DFT results

| Compound | Space group | Case | Functional | Remark | Result |
|---|---|---|---|---|---|
| N5Nb2SrTi | P21/m, no. 11 | - | r2SCAN+rVV10 | - | crystal density 5.50 g cm⁻³; energy above the convex hull of competing phases -22 meV per atom; atomisation energy per atom 6.38 eV atom⁻¹; density of states at the Fermi level 0.10 per eV per atom |
| zinc-blende GaP | - | substitutional S impurity at the P site complexed with a substitutional O impurity at the P site | r2SCAN meta-GGA | - | E_bind for O_P⁺¹ + S_P⁺¹ → (O_P-S_P)⁺² (energy cost of separating the pair) -0.19 eV |
| O9PbRb2Si3 | P63/m, no. 176 | - | r2SCAN meta-GGA | - | principal component of the electric field gradient at the silicon site 3.27 ×10²¹ V/m²; silicon electric field gradient (EFG) asymmetry parameter 0.81 |
| Ag2HgSiSe2S2 | Fmm2 | Se vacancy | DD-RSH-CAM | further charges may be stable | E(+2/0) - E_VBM 0.63 eV; E_CBM - E(+2/0) 0.72 eV |